First-principles data

lithium aluminum disulfide (LiAlS2) (space group P63/mmc) by DFT (r2SCAN) → volume of the unit cell (8 atoms) 155.9 Å³
thallium bromide (TlBr) (space group P63/mmc) by PET-OMAD-S (machine-learned potential) → volume of the unit cell 139.9 Å³, number of formula units Z 2
AgMg2Ni (space group Fm-3m) by hybrid DFT (HSE06) → volume of the unit cell 257.7 Å³, number of formula units Z 4, volume per atom 16.11 Å³
F6IrSc (space group R-3) by DFT (r2SCAN) → volume of the unit cell (hexagonal axes) 323.0 Å³, number of formula units Z 3
As2In5N2P (space group R3m) by PET-MAD-S 1.6 (machine-learned potential) → volume of the unit cell (hexagonal axes) 666.6 Å³, number of atoms in the cell 30, volume per atom 22.22 Å³
Br4GePb (space group C2) by r2SCAN+rVV10 → volume of the unit cell 393.3 Å³, number of atoms in the cell 12
Au2BiCu2Sn3 (space group P3m1) by PET-MAD-S 1.6 (machine-learned potential) → volume of the unit cell 171.3 Å³, number of formula units Z 1
Ge3Si7 (space group Imm2) by PET-MAD-S 1.6 (machine-learned potential) → volume of the unit cell 417.8 Å³, number of formula units Z 2, volume per atom 20.89 Å³
HfRhSiP (space group P4/nmm) by DFT (PBEsol) → volume of the unit cell 121.7 Å³, number of atoms in the cell 8
GePb5Sn2 (space group Cmm2) by DFT (r2SCAN) → volume of the unit cell (Z = 2) 602.7 Å³, volume per atom 37.67 Å³
AlGa2SrZn (space group I-4m2) by DFT (r2SCAN) → volume of the unit cell (Z = 2) 204.1 Å³
Cd4MgSe2Te3 (space group R3m) by DFT (r2SCAN) → volume of the unit cell (hexagonal axes) 967.2 Å³, number of formula units Z 3
Al3Co4Ge (space group P4/mmm) by DFT-LDA (remark: doubtful) → volume of the unit cell (Z = 1) 88.85 Å³, volume per atom 11.11 Å³
BaBiPd2 (space group Pmmn) by r2SCAN+rVV10 → volume of the unit cell 210.1 Å³, number of formula units Z 2
Ca3Mg2Ag (space group Cmmm) by DFT (r2SCAN) → volume of the unit cell 696.7 Å³, number of atoms in the cell 24
titanium phosphide (TiP) (space group P63/mmc) by MACE-MPA-0 (machine-learned potential) → volume of the unit cell (8 atoms) 123.3 Å³, volume per atom 15.41 Å³
Al2O6SrTi (space group P4/mmm) by DFT (PBE) → volume of the unit cell 101.1 Å³, number of formula units Z 1
Rb2KNb3O9 (space group P3m1) by MACE-MPA-0 (machine-learned potential) → volume of the unit cell (15 atoms) 212.8 Å³
antifluorite dimagnesium carbide by DFT (r2SCAN) → volume of the unit cell (12 atoms) 159.7 Å³
Al2As3GaInSb (space group P21) by DFT (PBEsol) → volume of the unit cell (16 atoms) 407.4 Å³
Ag3SbTe3 (space group Pnma) by r2SCAN+rVV10 → volume of the unit cell 798.6 Å³, number of atoms in the cell 28
rock-salt RbI (space group Fm-3m) by DFT (PBEsol) → volume of the unit cell (8 atoms) 388.9 Å³
As4Au2Ba (space group Fddd) by DFT (r2SCAN) → volume of the unit cell 1443 Å³, number of formula units Z 8
boron monoselenide (BSe) (space group P-3m1) by r2SCAN+rVV10 → volume of the unit cell 65.90 Å³, number of formula units Z 2, volume per atom 16.47 Å³